| Formula | Symmetry | Functional | Sommerfeld parameter γ [mJ/(mol K²)] |
|---|---|---|---|
| Ti2Ag | I4/mmm | PBEsol+DMFT | 4.836 |